[GGA-PBEsol] NaTl-type LiZn: cell volume = 222.4 Å³, number of atoms in the cell = 16, volume per atom = 13.90 Å³
[SevenNet-l3i5 (machine-learned potential)] NaZnSO4F in C2/c, no. 15: cell volume V = 389.9 Å³, number of formula units Z = 4
[r2SCAN+rVV10] Sc2ZrN2 in Immm, no. 71: unit cell volume = 140.9 Å³, number of formula units Z = 2
[r2SCAN meta-GGA] Ca3Ir4Ge13 in Pm-3n, no. 223: conventional cell volume (40 atoms) = 739.6 Å³, volume per atom = 18.49 Å³
[r2SCAN+rVV10] Ti2O3(CNO)2 in Cm, no. 8: unit-cell volume = 286.9 Å³, number of atoms in the cell = 22
[GGA-PBEsol] Tl2CuNiCl6 in P-3m1, no. 164 (remark: doubtful): volume of the unit cell = 222.2 Å³, number of formula units Z = 1
[PET-OMat-S (machine-learned potential)] Hf2NbAl in Cmcm, no. 63: unit-cell volume = 312.4 Å³, number of formula units Z = 4, volume per atom = 19.52 Å³
[HSE06+D3] C4H6O2S2 in P-1, no. 2: volume of the unit cell = 303.8 Å³, number of atoms in the cell = 28
[MACE-MPA-0 (machine-learned potential)] IrNiCu3Al5 in P4mm, no. 99: conventional cell volume = 129.8 Å³, number of atoms in the cell = 10, volume per atom = 12.98 Å³
[SevenNet-0 (machine-learned potential)] Ba2Pt in R-3m, no. 166: conventional cell volume (hexagonal axes) = 446.9 Å³, number of atoms in the cell = 9
[r2SCAN+rVV10] BiF3 in R-3c, no. 167: cell volume (hexagonal axes) = 426.0 Å³, number of formula units Z = 6, volume per atom = 17.75 Å³
[GGA-PBEsol] Y2LuInO in P4/mmm, no. 123: unit cell volume (Z = 1) = 102.8 Å³
[WC] HfSF2 in P4/mmm, no. 123: volume of the conventional unit cell = 82.46 Å³, number of atoms in the cell = 4
[r2SCAN meta-GGA] SrLaAg2Ge2 in P-3m1, no. 164: cell volume (6 atoms) = 149.9 Å³
[revTPSS] Ti2Ir3Ga in P4/mmm, no. 123: unit-cell volume (Z = 1) = 86.61 Å³
[r2SCAN meta-GGA] Ta3Pd2Zn in P4mm, no. 99: unit cell volume (6 atoms) = 96.21 Å³
[r2SCAN meta-GGA] Co5Ga in C2/m, no. 12: conventional cell volume (Z = 2) = 135.6 Å³
[OFR2] MgCd2HgSe4 in I-42m, no. 121: conventional cell volume = 444.3 Å³, number of formula units Z = 2, volume per atom = 27.77 Å³
[vdW-DF-cx] MnSTe in F-43m, no. 216: conventional cell volume (Z = 16) = 901.8 Å³
[r2SCAN meta-GGA] MnAl2Ge in P63/mmc: volume of the unit cell = 114.6 Å³, number of atoms in the cell = 8
[GGA-PBEsol] TiPtNi2Al4 in R3m: volume of the conventional unit cell (hexagonal axes) = 325.0 Å³, number of formula units Z = 3, volume per atom = 13.54 Å³
[GGA-PBEsol] Na3LiWO5 in P-1, no. 2: cell volume V (20 atoms) = 228.6 Å³, volume per atom = 11.43 Å³
[r2SCAN+rVV10] PbBi6Te10 in R-3m, no. 166: unit-cell volume (hexagonal axes) = 1779 Å³, number of formula units Z = 3
[r2SCAN meta-GGA] Ca2Zn5Ge in P21/m, no. 11: cell volume V = 298.4 Å³, number of atoms in the cell = 16